{"compound": "tetragonal Zn₅AuNi₂Mg₂", "space_group": "P4/mbm", "method": "r²SCAN", "energy above the ground-state hull [meV/atom]": 97, "cohesive energy per atom [eV per atom]": 2.56, "DOS at the Fermi level [per eV per atom]": 0.35, "Sommerfeld constant without mass enhancement [mJ/(mol K²)]": 8.2, "volumetric mass density [g/cm^3]": 7.81, "E_form (SOC) [eV per atom]": -0.212}
{"compound": "NiRh2S4", "space_group": "Fd-3m", "method": "r²SCAN", "energy above the ground-state hull [meV/atom]": 0.0, "cohesive energy per atom [eV per atom]": 4.50, "DOS at the Fermi level [per eV per atom]": 0.50, "Sommerfeld constant without mass enhancement [mJ/(mol K²)]": 8.26, "volumetric mass density [g/cm^3]": 5.75}
{"compound": "orthorhombic Ir₂Se₂BrCl", "space_group": "Pmm2", "method": "r2SCAN+rVV10", "energy above the ground-state hull [meV/atom]": 54, "cohesive energy per atom [eV per atom]": 4.32, "DOS at the Fermi level [per eV per atom]": 0.02, "Sommerfeld constant without mass enhancement [mJ/(mol K²)]": 0.30, "volumetric mass density [g/cm^3]": 8.22, "E_form (SOC) [eV per atom]": -0.417}
{"compound": "RhIrIn2", "space_group": "Fm-3m", "method": "r²SCAN", "energy above the ground-state hull [meV/atom]": 49, "cohesive energy per atom [eV per atom]": 4.67, "DOS at the Fermi level [per eV per atom]": 0.57, "Sommerfeld constant without mass enhancement [mJ/(mol K²)]": 5.40, "volumetric mass density [g/cm^3]": 13.11, "E_form (SOC) [eV per atom]": -0.320}